| Crystal | Space group | Case | Theory | Computed band gap [eV] |
|---|---|---|---|---|
| trigonal SnGaSe₃ | P3̄1m | -0.75% (0001) biaxial strain | HISS | 0.86 |